DFT results

According to r2SCAN meta-GGA, tetragonal Zr$_{2}$CrZn (P4/mmm) has a mean Bader basin volume (Zr) of 16.9 Å³, a mean Bader basin volume (Cr) of 19.8 Å³ and a mean Bader basin volume (Zn) of 20.2 Å³.

According to r2SCAN meta-GGA, rhombohedral ordered Na$_{0.5}$Li$_{0.5}$F (R-3m) has a mean Bader basin volume (Na) of 7.3 Å³, a mean Bader basin volume (Li) of 3.0 Å³ and a mean Bader basin volume (F) of 14.8 Å³.

According to r2SCAN meta-GGA, tetragonal Sr$_{2}$AuGa$_{3}$Sn$_{4}$ (P-4m2) has a mean Bader basin volume (Sr) of 21.4 Å³, a mean Bader basin volume (Au) of 28.9 Å³, a mean Bader basin volume (Ga) of 23.0 Å³ and a mean Bader basin volume (Sn) of 29.8 Å³.

At the r2SCAN meta-GGA level, cubic ZrIrPdZn (F-43m) shows a mean Bader basin volume (Zr) of 12.2 Å³, a mean Bader basin volume (Ir) of 22.0 Å³, a mean Bader basin volume (Pd) of 17.8 Å³ and a mean Bader basin volume (Zn) of 12.1 Å³.

At the r2SCAN meta-GGA level, orthorhombic LaYGaSi (Amm2) shows a mean Bader basin volume (La) of 25.0 Å³, a mean Bader basin volume (Y) of 18.7 Å³, a mean Bader basin volume (Ga) of 26.3 Å³ and a mean Bader basin volume (Si) of 30.0 Å³.

According to r2SCAN meta-GGA, tetragonal Ag$_{5}$(AsO$_{4}$)Se (P4/nmm) has a mean Bader basin volume (Ag) of 19.4 Å³, a mean Bader basin volume (As) of 7.4 Å³, a mean Bader basin volume (O) of 13.0 Å³ and a mean Bader basin volume (Se) of 23.3 Å³.

According to r2SCAN+rVV10, monoclinic Na$_{2}$CeSn$_{3}$Se$_{6}$ (C2/m) has a mean Bader basin volume (Na) of 9.7 Å³, a mean Bader basin volume (Ce) of 20.0 Å³, a mean Bader basin volume (Sn) of 23.4 Å³ and a mean Bader basin volume (Se) of 34.8 Å³.

According to r2SCAN+rVV10, Mo3Te2S4 (P3m1) has a mean Bader basin volume (Mo) of 13.7 Å³, a mean Bader basin volume (Te) of 28.3 Å³ and a mean Bader basin volume (S) of 22.7 Å³.